Within PBE, C1 Si1 Zr2 (Pmm2) is found to have a unit cell volume of 66.94 Å³, a number of formula units Z of 1 and a volume per atom of 16.74 Å³.
Within r²SCAN, NaCl-type aluminum antimonide is found to have a unit cell volume of 188.2 Å³, a number of formula units Z of 4 and a volume per atom of 23.52 Å³.
antifluorite lithium oxide was studied in r²SCAN, where its unit cell volume (Z = 4) equals 96.36 Å³.
Within HSE06, Co6ZnGaGe4 (P6/mmm) (remark: doubtful) is found to have a cell volume (Z = 1) of 165.1 Å³.
Within HSE06, KBi5S8 (C2/m) is found to have a unit-cell volume of 812.3 Å³, a number of atoms in the cell of 28 and a volume per atom of 29.01 Å³.
Bi1 Ca2 Mg1 N1 (P4/mmm) was studied in MS2, where its conventional cell volume equals 106.3 Å³ and its number of atoms in the cell equals 5.
Within optB88-vdW, Mo3 Se8 Ti1 (P-6m2) is found to have a unit cell volume (12 atoms) of 262.9 Å³.
Au1 Hf1 Zn1 (P-6m2) was studied in MS0, where its unit cell volume (3 atoms) equals 50.65 Å³.
Within r2SCAN+SOC, Au1 Cu1 Ge2 La1 (I-4m2) is found to have a volume of the unit cell (10 atoms) of 194.7 Å³ and a volume per atom of 19.47 Å³.
Within r2SCAN+U, Al1 Cr1 O6 Sb1 (C2/m) is found to have a unit cell volume of 722.2 Å³ and a number of formula units Z of 8.
Within rSCAN, RhPt (P4/mmm) is found to have a volume of the conventional unit cell (Z = 1) of 29.05 Å³ and a volume per atom of 14.53 Å³.
Mn1 Rh1 Sn1 Ti1 (F-43m) was studied in SCAN, where its unit cell volume equals 234.7 Å³ and its number of formula units Z equals 4.
cubic boron arsenide (F-43m) was studied in r2SCAN+rVV10, where its unit cell volume equals 108.9 Å³ and its number of atoms in the cell equals 8.
YPt2B (P6222) was studied in r²SCAN, where its volume of the conventional unit cell equals 195.2 Å³, its number of formula units Z equals 3 and its volume per atom equals 16.27 Å³.
Within EAM (force field), Ag1 Pt1 W1 (P4/nmm) is found to have a cell volume V of 98.15 Å³ and a number of formula units Z of 2.
Cs2 Ni3 S4 (Fmmm) was studied in PBEsol, where its cell volume V equals 845.6 Å³, its number of atoms in the cell equals 36 and its volume per atom equals 23.49 Å³.
Within LDA, 3R-ScCuO2 is found to have a unit cell volume (hexagonal axes) of 146.8 Å³ and a number of atoms in the cell of 12.
Pt1 Ru3 Sc4 (R-3m) was studied in r²SCAN, where its unit cell volume (hexagonal axes, Z = 3) equals 396.0 Å³ and its volume per atom equals 16.50 Å³.
Bi2 Eu1 I1 O4 (P4/mmm) was studied in r²SCAN, where its unit cell volume (8 atoms) equals 151.0 Å³.
Ga1 Li1 Zn2 (Pmmn) was studied in r²SCAN, where its volume of the conventional unit cell equals 115.8 Å³, its number of formula units Z equals 2 and its volume per atom equals 14.47 Å³.
Within PBE, Hf2 Mn3 Ni1 (P6_3/mmc) is found to have a unit cell volume (12 atoms) of 166.6 Å³ and a volume per atom of 13.88 Å³.
H2 Mo1 O6 Sn1 (R-3) was studied in PET-OMAD-S (machine-learned potential), where its unit cell volume (hexagonal axes, 30 atoms) equals 264.7 Å³.
Within r²SCAN, C3 Mo1 Nb1 V2 (R3m) is found to have a unit cell volume (hexagonal axes, 21 atoms) of 227.2 Å³.
Co2 Eu1 P2 (I4/mmm) was studied in r²SCAN, where its unit cell volume equals 154.8 Å³ and its number of atoms in the cell equals 10.